formula; symmetry; method; volume [Å^3/atom]
Zr₅Sn₄; P6₃/mcm; r2SCAN; 22.3